Calculated properties

Calculations on BaCu(SeO3)2 (P21/c) with r²SCAN yield a magnetic moment on the copper atom of 0.67 Bohr magnetons. Calculations on Mg5Au6Zn (Immm, orthorhombic) with r²SCAN yield a mean Mg Bader volume of 5.6 Å^3, a mean Au Bader volume of 27.6 Å^3 and a mean Zn Bader volume of 12.3 Å^3.